DFT results

| formula | space group | functional | result |
|---|---|---|---|
| TiCo₂Si | Fm3̄m | DFT (LDA) | cell volume V (Z = 4) 178.3 Å³ |
| Ga₂BAs₃ | P4₂/mnm | DFT-r2SCAN | unit cell volume 489.1 Å³; number of formula units Z 4; volume per atom 20.38 Å³ |